Simulation summary

crystal; space group; theory; result
Hg₄BaCs; P6/mmm; r²SCAN; "Ba-5d N(EF) per eV per Ba atom 1.06; Hg-5d N(EF) per eV per Hg atom 0.008"
Ru5InSi4; P4/mmm; r²SCAN; "Ru-4d N(EF) per eV per Ru atom 0.24; In-5s N(EF) per eV per In atom 0.018; In-5p N(EF) per eV per In atom 0.16; Si-3p N(EF) per eV per Si atom 0.074"
Ag6MgF12; R-3; r²SCAN; "Ag-4d N(EF) per eV per Ag atom 0.70; F-2p N(EF) per eV per F atom 0.17"
U₃ScRb₄S₈; R-3m; r2SCAN+rVV10; "Sc-3d N(EF) per eV per Sc atom 0.34; U-6d N(EF) per eV per U atom 0.21; U-5f N(EF) per eV per U atom 0.45; S-3p N(EF) per eV per S atom 0.038"
La2CuAu3Si4; P-4m2; r²SCAN; "La-5d N(EF) per eV per La atom 0.49; La-4f N(EF) per eV per La atom 0.092; Cu-3d N(EF) per eV per Cu atom 0.13; Au-5d N(EF) per eV per Au atom 0.12; Si-3p N(EF) per eV per Si atom 0.32"
Au₄Ag₃La₂; Fmmm; r²SCAN; "La-5d N(EF) per eV per La atom 1.08; La-4f N(EF) per eV per La atom 0.11; Ag-4d N(EF) per eV per Ag atom 0.071; Au-5d N(EF) per eV per Au atom 0.065"
IrCu5; C2/m; r²SCAN; "Ir-5d N(EF) per eV per Ir atom 1.42; Cu-3d N(EF) per eV per Cu atom 0.16"
CuPd₉Hf₂; P4/mmm; r²SCAN; "Hf-5d N(EF) per eV per Hf atom 0.24; Pd-4d N(EF) per eV per Pd atom 0.47; Cu-3d N(EF) per eV per Cu atom 0.26"
RbPbBi; Imm2; r2SCAN+rVV10; "Pb-6s N(EF) per eV per Pb atom 0.025; Pb-6p N(EF) per eV per Pb atom 0.24; Bi-6s N(EF) per eV per Bi atom 0.016; Bi-6p N(EF) per eV per Bi atom 0.24"
Tl2ScPaTe4; P2/m; r2SCAN+rVV10; "Tl-6s N(EF) per eV per Tl atom 0.004; Tl-6p N(EF) per eV per Tl atom 0.053; Sc-3d N(EF) per eV per Sc atom 0.78; Pa-6d N(EF) per eV per Pa atom 0.37; Pa-5f N(EF) per eV per Pa atom 1.13; Te-5s N(EF) per eV per Te atom 0.004"
Sc4Ru5In; P4/mmm; r²SCAN; "Sc-3d N(EF) per eV per Sc atom 0.31; Ru-4d N(EF) per eV per Ru atom 1.12; In-5s N(EF) per eV per In atom 0.038; In-5p N(EF) per eV per In atom 0.23"
Al₂Mn; Pnma; r²SCAN; "Mn-3d N(EF) per eV per Mn atom 0.68; Al-3p N(EF) per eV per Al atom 0.14"
Pt₆RuNi; C2/m; r²SCAN; "Ni-3d N(EF) per eV per Ni atom 0.85; Ru-4d N(EF) per eV per Ru atom 1.40; Pt-5d N(EF) per eV per Pt atom 0.97"
Ga₄PtIr₃; P4/mmm; r²SCAN; "Ir-5d N(EF) per eV per Ir atom 0.22; Pt-5d N(EF) per eV per Pt atom 0.16; Ga-4s N(EF) per eV per Ga atom 0.078; Ga-4p N(EF) per eV per Ga atom 0.10"
Ag₄Y₃Si₄; Immm; r²SCAN; "Y-4d N(EF) per eV per Y atom 0.38; Ag-4d N(EF) per eV per Ag atom 0.055; Si-3p N(EF) per eV per Si atom 0.18"
NiYNaH₆; F-43m; r²SCAN; "Y-4d N(EF) per eV per Y atom 0.14; Ni-3d N(EF) per eV per Ni atom 0.15; H-1s N(EF) per eV per H atom 0.020"
Ga₆In₁₂Mg; R-3; r²SCAN; "In-5s N(EF) per eV per In atom 0.12; In-5p N(EF) per eV per In atom 0.33; Ga-4s N(EF) per eV per Ga atom 0.10; Ga-4p N(EF) per eV per Ga atom 0.35"
SrMg11Rh; C2/m; r²SCAN; "Sr-4d N(EF) per eV per Sr atom 1.48; Rh-4d N(EF) per eV per Rh atom 0.58"
Pt₂Sr₂Sb; Immm; r2SCAN+rVV10; "Sr-4d N(EF) per eV per Sr atom 0.13; Pt-5d N(EF) per eV per Pt atom 0.13; Sb-5s N(EF) per eV per Sb atom 0.033; Sb-5p N(EF) per eV per Sb atom 0.19"
Zn₃Au; P6₃/mmc; r²SCAN; "Au-5d N(EF) per eV per Au atom 0.047; Zn-3d N(EF) per eV per Zn atom 0.005"
Sc2AsTe; P63/mmc; r²SCAN; "Sc-3d N(EF) per eV per Sc atom 0.97; As-4s N(EF) per eV per As atom 0.002; As-4p N(EF) per eV per As atom 0.040; Te-5s N(EF) per eV per Te atom 0.003; Te-5p N(EF) per eV per Te atom 0.052"
Ga₈Pd₃Y₃; Immm; r²SCAN; "Y-4d N(EF) per eV per Y atom 0.69; Pd-4d N(EF) per eV per Pd atom 0.21; Ga-4s N(EF) per eV per Ga atom 0.039; Ga-4p N(EF) per eV per Ga atom 0.22"
La3BC2F2; Pnma; r²SCAN; "La-5d N(EF) per eV per La atom 0.29; La-4f N(EF) per eV per La atom 0.045; B-2p N(EF) per eV per B atom 0.17; C-2p N(EF) per eV per C atom 0.092; F-2p N(EF) per eV per F atom 0.011"
Zn₂Pt₃Rh₃; Pmmm; r²SCAN; "Rh-4d N(EF) per eV per Rh atom 1.02; Pt-5d N(EF) per eV per Pt atom 0.49; Zn-3d N(EF) per eV per Zn atom 0.018"